{"formula": "Nb5Pd2", "sg": "Fmmm", "xc": "r²SCAN+rVV10", "unit cell volume (28 atoms) [Å³]": 470.7}
{"formula": "MnTaO2F4", "sg": "P1", "xc": "r²SCAN+U", "cell volume V [Å³]": 111.9, "number of atoms in the cell": 8}
{"formula": "ferroelectric LiNbO3", "sg": "R3c", "xc": "DFT (PBEsol)", "volume of the conventional unit cell (hexagonal axes, 30 atoms) [Å³]": 317.7}
{"formula": "MgIn2Te4", "sg": "P-42m", "xc": "r²SCAN+rVV10", "conventional cell volume [Å³]": 246.1, "number of atoms in the cell": 7, "volume per atom [Å³]": 35.16}
{"formula": "W4S7Te", "sg": "Cm", "xc": "GFN1-xTB (tight binding)", "cell volume V [Å³]": 418.4, "number of formula units Z": 2}
{"formula": "TiNbGe2Si2", "sg": "C2", "xc": "DFT (PBE)", "cell volume [Å³]": 184.4, "number of formula units Z": 2}
{"formula": "La3SO3", "sg": "R-3", "xc": "DFT (r2SCAN)", "unit-cell volume (hexagonal axes) [Å³]": 883.3, "number of formula units Z": 6, "volume per atom [Å³]": 21.03}
{"formula": "Ba2TlTaO6", "sg": "Fm-3m", "xc": "hybrid DFT (HSE06)", "volume of the unit cell (Z = 4) [Å³]": 594.3}
{"formula": "PtSTe", "sg": "P3m1", "xc": "DFT (PBE)", "cell volume V (3 atoms) [Å³]": 65.24, "volume per atom [Å³]": 21.75}
{"formula": "Cr3SnN", "sg": "Pm-3m", "xc": "SevenNet-l3i5 (machine-learned potential)", "unit-cell volume [Å³]": 61.18, "number of atoms in the cell": 5, "volume per atom [Å³]": 12.24}
{"formula": "Ti2Pb", "sg": "Cmcm", "xc": "hybrid DFT (HSE06)", "remark": "doubtful: it relaxed to a cell whose proportions differ from the given one's by over 8%", "cell volume (Z = 4) [Å³]": 226.5}
{"formula": "CsBi4Te6", "sg": "C2/m", "xc": "optB86b-vdW", "volume of the unit cell (Z = 8) [Å³]": 3257}
{"formula": "Ti2Fe2RhNiAl2", "sg": "P-4m2", "xc": "PET-OMat-S (machine-learned potential)", "conventional cell volume [Å³]": 103.2, "number of formula units Z": 1}
{"formula": "Th3P4-type Nd3Te4", "xc": "BLYP", "unit cell volume (Z = 4) [Å³]": 937.7}
{"formula": "Ga6AlAsSb6", "sg": "Imm2", "xc": "PET-OMAD-S (machine-learned potential)", "volume of the unit cell (28 atoms) [Å³]": 774.4}
{"formula": "CuAu-ordered Ga2AsP", "sg": "P-4m2", "xc": "DFT (PBEsol)", "unit cell volume [Å³]": 86.92, "number of formula units Z": 1, "volume per atom [Å³]": 21.73}